Simulation summary

* Bi2O2Se [I4/mmm]: r²SCAN rms thermal displacement of Bi atoms parallel to c at 298 K 0.094 Å, u_rms of Bi perpendicular to c at 298 K 0.114 Å, rms thermal displacement of O atoms parallel to c at 298 K 0.093 Å, u_rms of O perpendicular to c at 298 K 0.087 Å, rms thermal displacement of Se atoms parallel to c at 298 K 0.146 Å, u_rms of Se perpendicular to c at 298 K 0.116 Å